| Crystal | Space group | Theory | Unit-cell volume (8 atoms) [Å³] |
|---|---|---|---|
| MoCr2VN4 | Pmm2 | PBEsol | 68.02 |